Computed values

PBE run on PrPtSi [P63/mmc] finished: unit cell volume (Z = 2) = 132.2 Å³
LDA run on wurtzite CdS [P63mc] finished: volume of the conventional unit cell (4 atoms) = 97.73 Å³
r2SCAN run on trigonal intermetallic NiCuAl [P3m1, no. 156] finished: unit cell volume (6 atoms) = 72.13 Å³
r2SCAN run on cubic Ta₂Co₆C (tantalum cobalt carbide) [Fm-3m, no. 225] finished: unit cell volume = 396.7 Å³, number of atoms in the cell = 36, volume per atom = 11.02 Å³
HSEsol run on Mg3HgZn12Te16 [I-4m2] finished: cell volume V = 1869 Å³, number of formula units Z = 2
PET-MAD-S 1.6+D3(BJ) (machine-learned potential) run on tetragonal LiHg₂AlSe₄ (lithium mercury aluminum selenide) [I-4, no. 82] finished: unit-cell volume = 409.2 Å³, number of formula units Z = 2
rVV10 run on 1T'-tungsten telluride [P2₁/m, no. 11] finished: unit cell volume (12 atoms) = 324.8 Å³, volume per atom = 27.06 Å³
r2SCAN+U run on rhombohedral ZnNiF₆ (zinc nickel fluoride) [R-3, no. 148] finished: conventional cell volume (hexagonal axes) = 265.2 Å³, number of formula units Z = 3, volume per atom = 11.05 Å³
PBEsol run on monoclinic In₁₀N₂As₃PSb₄ [Pm, no. 6] finished: unit cell volume = 551.7 Å³, number of formula units Z = 1
r2SCAN run on monoclinic NaLiScSbS₄ [P2/m, no. 10] finished: unit cell volume = 162.7 Å³, number of formula units Z = 1
PBEsol run on monoclinic HfVO₄ (hafnium vanadium oxide) [P2₁/c, no. 14] finished: unit cell volume = 246.0 Å³, number of formula units Z = 4
SevenNet-0 (machine-learned potential) run on orthorhombic intermetallic Re₃Ru [Imm2, no. 44] finished: volume of the unit cell = 118.2 Å³, number of atoms in the cell = 8
r2SCAN run on trigonal Ti₄CNS₂ [P-3m1, no. 164] finished: unit cell volume (Z = 1) = 98.48 Å³
PET-MAD-S 1.6 (machine-learned potential) run on trigonal SnGeSi₆ [P3m1, no. 156] finished: conventional cell volume = 177.0 Å³, number of formula units Z = 1
MACE-MPA-0 (machine-learned potential) run on monoclinic SnTaO₃ (tin tantalum oxide) [C2, no. 5] finished: cell volume = 354.8 Å³, number of atoms in the cell = 20
MACE-MPA-0 (machine-learned potential) run on Ti3Nb3C2N4 [P3m1] finished: unit-cell volume = 124.6 Å³, number of atoms in the cell = 12
MACE-MPA-0 (machine-learned potential) run on cubic Mo₃Fe₃N (molybdenum iron nitride) [Fd-3m, no. 227] (remark: not the ground state) finished: unit cell volume = 1345 Å³, number of formula units Z = 16, volume per atom = 12.01 Å³
MACE-MPA-0 (machine-learned potential) run on cubic BaB₆ (barium hexaboride) [Pm-3m, no. 221] finished: cell volume (Z = 1) = 76.81 Å³
r2SCAN run on trigonal CaAg₂S₂ (calcium silver sulfide) [P-3m1, no. 164] finished: unit-cell volume = 103.7 Å³, number of atoms in the cell = 5, volume per atom = 20.74 Å³
r2SCAN+rVV10 run on LaSeS [P21/c] finished: volume of the unit cell = 291.2 Å³, number of atoms in the cell = 12
HSEsol run on orthorhombic intermetallic Y₂RuNiZn [Imm2, no. 44] finished: cell volume = 185.5 Å³, number of formula units Z = 2
r2SCAN+rVV10 run on spinel magnesium scandium selenide finished: volume of the unit cell = 1379 Å³, number of formula units Z = 8, volume per atom = 24.63 Å³
r2SCAN run on rhombohedral CaB₂TeO₆ [R-3, no. 148] finished: cell volume (hexagonal axes) = 354.0 Å³, number of atoms in the cell = 30
r2SCAN run on monoclinic La₂Nb₁₂W₃O₃₇ (lanthanum niobium tungsten oxide) [C2/m, no. 12] finished: conventional cell volume (Z = 2) = 1474 Å³
r2SCAN run on hexagonal CaCN₂ (calcium cyanamide) [P6₃/mmc, no. 194] finished: conventional cell volume = 115.9 Å³, number of atoms in the cell = 8
HSE06 run on tetragonal BaMoN₂ (barium molybdenum nitride) [P4/nmm, no. 129] finished: volume of the unit cell (8 atoms) = 131.5 Å³
r2SCAN+rVV10 run on monoclinic RbAu(SeO₄)₂ [C2/m, no. 12] finished: cell volume V (24 atoms) = 361.7 Å³, volume per atom = 15.07 Å³
r2SCAN+D4 run on triclinic (SCl₂)(SF₆)(Cl₂)₂ [P1, no. 1] finished: unit cell volume (14 atoms) = 299.2 Å³
PBE run on trigonal In₂AlAs₂Sb [P3m1, no. 156] finished: conventional cell volume = 179.0 Å³, number of formula units Z = 1
r2SCAN run on Ag3Sc2V3O12 [Ia-3d] finished: conventional cell volume (Z = 8) = 2046 Å³
PBE run on O3-NaRhO2 [R-3m] finished: cell volume V (hexagonal axes) = 136.7 Å³, number of formula units Z = 3
PBEsol run on rhombohedral InGa₅B₂P₈ [R3m, no. 160] finished: cell volume (hexagonal axes) = 888.5 Å³, number of formula units Z = 3